Calculated properties

SrNiGa3 (I4mm) was studied in SevenNet-l3i5 (machine-learned potential) (remark: without LO-TO splitting), where its highest zone-center phonon frequency equals 219 cm-1. BaCaCu (I4mm) was studied in rMS-RPBEl, where its density of states within about 0.2 eV of the Fermi level equals 0.992 states/eV per atom and its mean Fermi velocity equals 3.539 10⁵ m/s. Within r²SCAN, niocalite Ca7NbSi4O17F is found to have a hole Frohlich coupling of 12.0 and a mean longitudinal polar phonon of 58 meV. Within HSE, O-site Cl (ClO) in InGaO3 II (Wyckoff 4f, x = 1/3, y = 2/3, z = 0.09) is found to have a transition level above valence band (+1/0) of 3.25 eV and a transition level below conduction band (+1/0) of 0.02 eV. Within r²SCAN, FePd2Au2 (I4/mmm) is found to have a unscreened plasma energy of free electrons of 5.24 eV, a least unscreened plasma energy over polarisations of 5.09 eV, a plasmonic quality −ε1/ε2 at 633 nm of 0.69, a sunlight absorbed by an opaque piece of 31 %, a daylight through a 10 nm film of 27 % and a width of hyperbolic range of 0.00 eV. Ruddlesden-Popper Sr2HfO4 (I4/mmm) was studied in r²SCAN, where its highest polar longitudinal frequency equals 735 cm-1. Within r²SCAN, Ti6VIr5 (Cmmm) is found to have an interband ε2 (3 eV) of 18 and an interband ε2 (5 eV) of 14. Within HISS, the AuCu2 (001) surface (I41/amd) (23.0 Å thick) is found to have a calculated band gap of 0.00 eV. Within r²SCAN, Hf2NiP2 (P63/mmc) is found to have a plasma frequency of 2.60 eV, a rms Fermi velocity of 5.44 ×10⁵ m/s, a resistivity times mean free path of 42.3 ×10⁻¹⁶ Ω m², a lowest plasma frequency of 2.55 eV, a highest plasma frequency of 2.63 eV and a resistivity times mean free path along best axis of 41.1 ×10⁻¹⁶ Ω m². Hg2SnSe4 (I-4) was studied in r²SCAN, where its electronic permittivity by r2SCAN equals 9.52. Within r²SCAN, Au8ZnSn2 (C2/m) is found to have a states at the Fermi level of 0.29 per eV per atom. B4PSb3 (R3m) was studied in rMS-RPBEl, where its calculated band gap equals 0.63 eV. La8CoRuIr2 (P2/m) was studied in r²SCAN, where its resistivity times mean free path along worst axis equals 32.6 ×10⁻¹⁶ Ω m². Within r2SCAN+U, Ba2CuFe2F14 (C2/c) is found to have an electrons per atom (filled shells, Ba 5p) of 6.0, a band centre from the valence band top (filled shells, Ba 5p) of -9.56 eV, an electrons per atom (filled shells, Cu 3d) of 8.7, a band centre from the valence band top (filled shells, Cu 3d) of -5.12 eV, an electrons per atom (filled shells, Fe 3d) of 5.5 and a band centre from the valence band top (filled shells, Fe 3d) of -5.74 eV. W2MoSe6 (P-6m2) was studied in r2SCAN + spin-orbit coupling, where its conduction spin splitting equals 55 meV. Ru(0001) on Mo-terminated Mo3Si(001) was studied in r2SCAN+rVV10 (remark: this method failed its lab check), where its work of separation equals 4.27 J/m², its work of adhesion (at most twice the metal's surface energy) equals 4.27 J/m² and its contact angle equals 71 degrees. Within r2SCAN+U, CaLaFeTiO6 (Pc) is found to have an electron density of states mass of 3.7 m_e, an effective density of conduction states at 300 K of 1.8e+20 per cm³, a distance to the next conduction band of its spin of 0.00 eV, a hole mass of 3.9 m_e, a hole density of states mass of 3.4 m_e and an effective density of valence states at 300 K of 1.6e+20 per cm³. Within GGA-PBEsol, Fe6Co (R-3m) is found to have a lowest optical phonon at the zone centre (negative if imaginary) of 190.8 cm⁻¹. Within r²SCAN, VFeB (Pnma) is found to have a density of 6.75 g/cm³, an energy above competing phases of 114 meV/atom, a cohesive energy of 5.67 eV/atom and a states at Fermi level of 0.38 per eV per atom. Within r²SCAN, ScZr2N3 (P-3m1) is found to have a volume of 11.8 Å³/atom. Within B3LYP, HoFeO3 (Pnma) (remark: in its own antiferromagnetic order; 4f moments left out) is found to have a net magnetic moment of 0.00 μB/atom. When HoFeO3 (Pnma) is measured, the saturation moment per atom is 0.0082 μB (orthoferrite, in a saturating field, weak ferromagnetic moment of canted antiferromagnet). 3R-NbS2 (R3m) was studied in r2SCAN+D3(BJ) (remark: doubtful: the average over energy may be far from the value at the Fermi level itself, and can even change the other way), where its density of states within about 0.2 eV of the Fermi level equals 0.920 states/eV per atom. Within HSE, AuGeTe4 (C2/m) (+1.2% (010) biaxial strain) is found to have a calculated band gap of 0.00 eV. Within GGA-PBEsol, Ta2TiAlN2 (P4/nmm) is found to have a formation energy of -0.76 eV/atom.